{"compound": "Nb/CdSe(10-10)", "method": "r2SCAN", "interfacial energy [J/m^2]": 0.05}
{"compound": "tetragonal BaC4O4", "space_group": "I4/mcm, #140", "method": "r2SCAN", "modulus of elasticity in shear [GPa]": 19.6, "Young's modulus [GPa]": 52.4, "Poisson's ratio": 0.34, "mass density [g/cm^3]": 3.29, "hydrostatic bulk modulus [GPa]": 51.1, "universal anisotropic index": 0.82}
{"compound": "wurtzite GaN", "space_group": "P63mc, #186", "system": "In atom occupying a Ga lattice site complexed with an As atom occupying a N lattice site", "method": "HSE06", "M_tot (q = +1) [μ_B]": 1, "M_tot (q = 0) [μ_B]": 0}
{"compound": "baddeleyite-type HfO2", "system": "Sr atom occupying a Hf lattice site complexed with a Sr atom occupying a Hf lattice site", "method": "HSE06", "M_tot (q = -4) [μ_B]": 0}
{"compound": "rhombohedral Ba3Co10O17", "space_group": "R-3m, #166", "method": "r2SCAN", "remark": "the magnetic order is undecided", "magnetic moment [Bohr magnetons per atom]": 0.13}
{"compound": "trigonal Cs3Br2I", "space_group": "P-3m1, #164", "method": "PBEsol", "min. optical phonon freq. at Γ (imag. as negative) [1/cm]": 35.66, "average high-frequency dielectric constant": 2.741, "isotropically averaged refractive index n(λ → ∞)": 1.656, "linear birefringence (e-ray index minus o-ray index)": -0.001}
{"compound": "tetragonal PrCoSi", "space_group": "P4/nmm, #129", "method": "r²SCAN+rVV10", "root mean square atomic displacement (Pr, ∥ c, 298 K) [Å]": 0.081, "Pr RMS displacement ⊥ c at 298 K [Å]": 0.074, "root mean square atomic displacement (Co, ∥ c, 298 K) [Å]": 0.088, "Co RMS displacement ⊥ c at 298 K [Å]": 0.068, "root mean square atomic displacement (Si, ∥ c, 298 K) [Å]": 0.093, "Si RMS displacement ⊥ c at 298 K [Å]": 0.071}
{"compound": "V2WO8", "space_group": "Cm", "system": "(010) surface, ending in V2WO8 over V2WO8, from the bulk band edges", "method": "HSE06", "E_vac − E_VBM [eV]": 8.71}
{"compound": "trigonal La3MgIn2", "space_group": "P-3m1, #164", "method": "r2SCAN", "modulus of elasticity in shear [GPa]": 22.1, "Young's modulus [GPa]": 57.0, "Poisson's ratio": 0.29, "mass density [g/cm^3]": 5.96, "hydrostatic bulk modulus [GPa]": 45.3, "universal anisotropic index": 2.8}
{"compound": "orthorhombic Ni2Pd4P3", "space_group": "Amm2, #38", "method": "r2SCAN", "average atomic basin volume of nickel from Bader analysis [Å3]": 10.2, "average atomic basin volume of palladium from Bader analysis [Å3]": 14.7, "average atomic basin volume of phosphorus from Bader analysis [Å3]": 13.3}
{"compound": "hexagonal HfS2", "space_group": "P63/mmc, #194", "system": "Nb atom occupying a Hf lattice site", "method": "r²SCAN+rVV10 with HSE06 band edges", "number of unpaired electrons in the +1 charge state": 0.00, "number of unpaired electrons in the 0 charge state": 1, "number of unpaired electrons in the -1 charge state": 2}
{"compound": "orthorhombic CuInHfS4", "space_group": "Imma, #74", "system": "Mg atom occupying an In lattice site, defect formation energy minimized over growth conditions", "method": "r²SCAN with HSE06 band edges", "formation energy at the VBM for charge state 0 [eV]": 0.77, "formation energy at the VBM for charge state -1 [eV]": 0.79}
{"compound": "Y5Si3", "space_group": "P63/mcm", "system": "(0001) surface", "method": "r2SCAN", "surface energy per unit area [J/m^2]": 1.21}
{"compound": "monoclinic NpTiCl6", "space_group": "C2/m, #12", "method": "HSE06", "computed energy band gap [eV]": 2.06}
{"compound": "Cu7V6O19", "space_group": "P-1", "method": "r²SCAN+U", "bulk modulus B [GPa]": 134}
{"compound": "monoclinic ordered Cs3AuBr0.5Cl1.5", "space_group": "C2/m, #12", "method": "r²SCAN+rVV10", "effective mass of electrons [m₀]": 0.74}